DFT results

[r²SCAN+rVV10] Ba₂CuZn (P6₃/mmc): zz component of the Ba electric-field-gradient tensor in its principal axis system = -1.83 ×10²¹ V/m², EFG asymmetry (Ba) = 0.00, size of the Ba NMR quadrupolar coupling CQ = 10.5 MHz, highest Ba NQR frequency = 5.23 MHz, zz component of the Cu electric-field-gradient tensor in its principal axis system = 4.92 ×10²¹ V/m², EFG asymmetry (Cu) = 0.00
[r2SCAN] Mn5Fe (C2/m): zz component of the Fe electric-field-gradient tensor in its principal axis system = -1.55 ×10²¹ V/m², EFG asymmetry (Fe) = 0.65
[r2SCAN] Pd₄Pt (I4/m): zz component of the Pd electric-field-gradient tensor in its principal axis system = 0.78 ×10²¹ V/m², EFG asymmetry (Pd) = 0.52, size of the Pd NMR quadrupolar coupling CQ = 12.4 MHz, highest Pd NQR frequency = 3.55 MHz
[r2SCAN] NiPdPt₂ (P4/mmm): zz component of the Ni electric-field-gradient tensor in its principal axis system = 1.91 ×10²¹ V/m², EFG asymmetry (Ni) = 0.00, size of the Ni NMR quadrupolar coupling CQ = 7.46 MHz, highest Ni NQR frequency = 3.73 MHz, EFG asymmetry (Pd) = 0.00